First-principles data

| formula | symmetry | system | functional | result |
|---|---|---|---|---|
| CrNbSe5 | P21/m | - | r2SCAN+rVV10 | resistivity–mean free path product along the worst axis 186 ×10⁻¹⁶ Ω m²; current spin polarization 23 % |
| Mo$_6$BaO$_{10}$ | Pnma, #62 | - | r2SCAN+U shifted to the HSE06 gap | refractive index n along [100] at λ = 589 nm 3.21; index of refraction along b at a wavelength of 589 nm 3.23; c-axis refractive index at 589 nm 3.43 |
| B$_6$NP$_5$ | Pmm2, #25 | - | PBEsol | hole effective mass (harmonic mean over directions) 0.292 m0; Voigt–Reuss–Hill shear modulus 146.3 GPa; E$_{VRH}$ 346.6 GPa; Poisson's ratio (Voigt–Reuss–Hill average) 0.185; H$_V$ (empirical estimate) 22.09 GPa |
| Ag$_4$Mg$_6$Ba | P$\bar{6}$m2, #187 | - | r2SCAN | elastic stiffness constant C$_{11}$ 60.5 GPa; elastic stiffness constant C$_{12}$ 41.4 GPa; elastic stiffness constant C$_{13}$ 41.0 GPa; elastic stiffness constant C$_{33}$ 58.3 GPa; elastic stiffness constant C$_{44}$ 17.4 GPa |
| Ga$_6$YCa | Pmm2, #25 | - | r2SCAN | first-neighbor distance r(Ga–Ga) 2.72 Å; nearest-neighbour bond length d(Y–Ga) 3.05 Å; nearest-neighbour bond length d(Ca–Ga) 3.07 Å |
| SnIn$_5$Mg$_6$ | Immm, #71 | - | r2SCAN | K$_0$ 47 GPa |
| Cd$_3$GeCl$_8$ | R$\bar{3}$m, #166 | - | HSE06 | calculated VBM–CBM gap 3.81 eV |
| L10 PdFe(101) surface | - | - | BEEF-vdW, on RPBE's structures | O adsorption energy (BEEF-vdW) -0.27 eV |
| Ir2AuZn3 | P4/mmm | In substituting for Zn (next to 4 Au, 4 Ir and 6 Zn), 1 in 12 | HSE06 | energy of substitution 0.29 eV |
| Ag2AlSn | P4/mmm | - | r2SCAN | interband ε$_2$ at 0.5 eV 33; interband ε$_2$ at 0.75 eV 38; interband ε$_2$ at 1 eV 50; interband ε$_2$ at 1.25 eV 48; interband ε$_2$ at 1.5 eV 44; interband ε$_2$ at 2 eV 25 |
| WMgSr$_2$O$_6$ | C2/m, #12 | - | r2SCAN | mean Sr Bader volume 15.8 Å³; mean Mg Bader volume 4.5 Å³; mean W Bader volume 8.3 Å³; mean O Bader volume 13.2 Å³ |
| CsZnVP6O18 | P1 | - | r2SCAN+U | mean atomic volume 14.8 Å³ per atom |